Calculated properties

| Crystal | Symmetry | Theory | Result |
|---|---|---|---|
| triclinic PdCl5 | P-1 | DFT-HSE06 | largest unsigned sphere-projected magnetic moment among palladium sites 0.54 μB; largest unsigned sphere-projected magnetic moment among chlorine sites 0.14 μB |
| triclinic V4MnCoO12 | P1 | DFT-HSE06 | largest unsigned sphere-projected magnetic moment among manganese sites 4.13 μB; largest unsigned sphere-projected magnetic moment among cobalt sites 2.61 μB |
| orthorhombic C6H12CuN2O8 | Fdd2 | DFT-HSE06 | largest unsigned sphere-projected magnetic moment among copper sites 0.78 μB |
| CsNa2MnO4 | I-42m | DFT-HSE06 | largest unsigned sphere-projected magnetic moment among manganese sites 1.60 μB |
| tetragonal Ru4FeSr10O20 | I4/m | DFT-HSE06 | largest unsigned sphere-projected magnetic moment among iron sites 3.96 μB; largest unsigned sphere-projected magnetic moment among ruthenium sites 1.38 μB; largest unsigned sphere-projected magnetic moment among oxygen sites 0.21 μB |
| rhombohedral Mn3GeCl8 | R-3m | DFT-HSE06 | largest unsigned sphere-projected magnetic moment among manganese sites 4.51 μB |
| cubic Sn4Cu3CaO12 | Im-3 | DFT-HSE06 | largest unsigned sphere-projected magnetic moment among copper sites 0.74 μB |
| monoclinic manganese(III) arsenate | Cc | DFT-HSE06 | largest unsigned sphere-projected magnetic moment among manganese sites 3.36 μB |
| triclinic C30H26Cu3N4O10 | P-1 | DFT-HSE06 | largest unsigned sphere-projected magnetic moment among copper sites 0.74 μB |
| PdAu2F8 | C2/m | DFT-HSE06 | largest unsigned sphere-projected magnetic moment among gold sites 0.48 μB |
| monoclinic CrCoTlF6 | Cm | DFT-HSE06 | largest unsigned sphere-projected magnetic moment among cobalt sites 2.65 μB; largest unsigned sphere-projected magnetic moment among chromium sites 2.41 μB |
| cuprosklodowskite (CuU2Si2O10(OH)2·6H2O) | - | DFT-HSE06 | largest unsigned sphere-projected magnetic moment among copper sites 0.79 μB |
| tetragonal Cr2CaBa2O6 | I4/mmm | DFT-HSE06 | largest unsigned sphere-projected magnetic moment among chromium sites 2.36 μB |
| monoclinic RhNiP6 | C2/m | DFT-HSE06 | largest unsigned sphere-projected magnetic moment among nickel sites 0.75 μB |
| trigonal MnAg2K3Cl9 | P-3m1 | DFT-HSE06 | largest unsigned sphere-projected magnetic moment among manganese sites 4.21 μB |
| Sr4NiTaO8 | Cmmm | DFT-HSE06 | largest unsigned sphere-projected magnetic moment among nickel sites 1.02 μB |